1. La2ScRuO6 (space group Fm-3m, #225): GGA-PBEsol (remark: another spin order may be lower) net moment 0.93 μB per formula unit
2. MgV4O10 (space group P-1, #2): r2SCAN+U net moment 0.00 μB per formula unit
3. Fe7CoNi6 (space group P4/mmm, #123): GGA-PBEsol (remark: another spin order may be lower) net moment 22.32 μB per formula unit
4. gamma-CuI (space group F-43m): r2SCAN+D3 net moment 0.00 μB per formula unit